Formula	Symmetry	Theory	Result
Hf$_2$SeTe$_3$	Pm	PW91	unit-cell volume 188.5 Å³; number of formula units Z 1
Pt$_3$Ge$_2$	Cmcm	PBEsol	cell volume (20 atoms) 319.7 Å³
Ag$_3$Ni$_2$O$_6$	P6$_3$/mcm	r²SCAN	conventional cell volume 255.9 Å³; number of atoms in the cell 22
TiTa	P4/mmm	PET-OMat-S (machine-learned potential)	unit cell volume (2 atoms) 35.99 Å³